Simulation summary

Calculations on Y4PtTeSe2 (space group P2/m) with r2SCAN+rVV10 (remark: metallic, and in good metals electrons carry most of the heat) yield a bulk modulus divided by modulus of rigidity of 1.90, a longitudinal wave velocity of 4.18 km s⁻¹, a shear-wave speed cs of 2.32 km s⁻¹, a mean sound speed of 2.58 km s⁻¹, a TD of 262 K and a theoretical minimum κL of 0.57 W m-1 K-1.